According to r²SCAN, Y6AgZn5 (space group #65) has a worst-axis ρ0λ of 17.7 ×10⁻¹⁶ Ω m². At the PET-MAD-S 1.6 (machine-learned potential) level, Nb2AlC (space group #166) (+3% biaxial strain in (0001), no Poisson relaxation) shows a lowest optical phonon frequency at Γ (imaginary shown as negative) of 162.2 cm^-1. According to r²SCAN+rVV10, Cs2PbNpS4 (space group #10) has a magnetization M of 0.00 μB/atom. According to HSE, Ge on Li's site in Li2SrGeS4 (space group I-42m) has a (+3/+1) transition level above the valence band of 0.51 eV, a (+3/+1) transition level below the conduction band of 2.74 eV, a (+1/0) donor level above the valence band of 2.54 eV, a (+1/0) donor level below the conduction band of 0.71 eV, a (0/-1) acceptor level above the valence band of 3.17 eV and a (0/-1) acceptor level below the conduction band of 0.08 eV.